DFT results

DFT-PBEsol gives MgNi2In [I4/mmm] a cell volume (8 atoms) of 113.4 Å³ and a volume per atom of 14.17 Å³. r²SCAN+rVV10 gives Cu$_{3}$Hg$_{2}$S$_{2}$Cl$_{3}$ [No. 44] a cell volume (Z = 2) of 431.2 Å³. MACE-MPA-0 (machine-learned potential) predicts that Ba2AuO2Cl [R-3m] has a cell volume (hexagonal axes, Z = 3) of 490.8 Å³. GFN1-xTB (tight binding) predicts that zinc-blende AlAs has a cell volume (Z = 4) of 173.6 Å³ and a volume per atom of 21.70 Å³. DFT-r2SCAN predicts that Ho$_{2}$RuPt [No. 225] has a cell volume (16 atoms) of 315.5 Å³. EAM (force field) gives PtCu2Al [I-4m2] a cell volume of 105.2 Å³ and a number of atoms in the cell of 8. DFT-r2SCAN gives Cd$_{2}$SeO [No. 115] a cell volume of 87.25 Å³, a number of formula units Z of 1 and a volume per atom of 21.81 Å³. DFT-PBE gives Hf2ZrTiN4 [Cmmm] a cell volume of 180.9 Å³ and a number of formula units Z of 2. DFT-r2SCAN gives MgTl2SeSTe2 [P1] a cell volume of 228.7 Å³ and a number of atoms in the cell of 7. GFN1-xTB (tight binding) predicts that InGaP$_{2}$ [No. 156] has a cell volume of 96.45 Å³, a number of formula units Z of 1 and a volume per atom of 24.11 Å³. r²SCAN+rVV10 gives ScTeSe$_{4}$ [No. 12] a cell volume of 310.4 Å³ and a number of formula units Z of 2. SevenNet-l3i5+D3(BJ) (machine-learned potential) predicts that In$_{3}$GaSe$_{4}$ [No. 156] has a cell volume (8 atoms) of 227.8 Å³. DFT-r2SCAN predicts that Nb3VN5 [Cm] has a cell volume of 194.5 Å³ and a number of atoms in the cell of 18. DFT-HSE06 predicts that Ga$_{2}$Al$_{5}$As$_{2}$Sb$_{5}$ [No. 160] has a cell volume (hexagonal axes) of 1149 Å³ and a number of formula units Z of 3. DFT-r2SCAN gives YMgAu [No. 189] a cell volume of 203.8 Å³ and a number of formula units Z of 3. DFT-r2SCAN gives Bi$_{2}$RuO$_{6}$ [No. 2] a cell volume (Z = 4) of 471.2 Å³.